First-principles data

compound & theory & work of separation [J/m²] & shortest distance across [Å] & interface dipole [eV] \\
\hline
Pnma GdScO3(001) on Pm-3m KNiF3(110) & r²SCAN+rVV10 & 2.36 & 1.97 & -0.41 \\
TlSe(211) (I4/mcm) deposited on CuRhO$_2$(01-12) (R-3m) & r²SCAN+rVV10 & 1.40 & 2.39 & -0.47 \\
TbVO$_4$(110) (I4$_1$/amd) deposited on Ba$_2$TiO$_4$(010) (P2$_1$/c) & r²SCAN+rVV10 & 0.899 & 2.14 & 1.50 \\
PrOCl(001) (P4/nmm) deposited on MoSe$_2$(0001) (P6$_3$/mmc) & r²SCAN+rVV10 & 0.254 & 3.56 & -0.0452 \\